Simulation summary

Formula; Space group; Theory; Result
monoclinic Ca3Zn2Si2; C2/m; r²SCAN; density of states at the Fermi level 0.41 per eV per atom
cubic Cs2NaCmF6; Fm-3m; HSE06; "theoretical direct gap Eg^dir 6.49 eV; theoretical Eg (with SOC) 5.76 eV"